DFT results

compound & symmetry & functional & remark & undoped Seebeck coefficient (a, 300 K) [μV/K] & undoped Seebeck coefficient (a, 600 K) [μV/K] & undoped Seebeck coefficient (a, 900 K) [μV/K] & undoped Seebeck coefficient (c, 300 K) [μV/K] & undoped Seebeck coefficient (c, 600 K) [μV/K] & undoped Seebeck coefficient (c, 900 K) [μV/K] \\
\hline
PdBi2O4 & P4/ncc & r2SCAN + SOC & The undoped crystal's own electrons and holes change the coefficient by 10 μV/K or more up to 10¹⁹ per cm³ at 300 K, up to 10²⁰ at 600 K and up to 10²⁰ at 900 K, and the second set's often at heavier doping and lower temperature too. Those values hang on the gap, and on giving electrons and holes the same relaxation time. r2SCAN usually makes a gap too narrow. HSE06 gives these bands a gap of 1.43 eV & -462 & -305 & -263 & 359 & 244 & 196 \\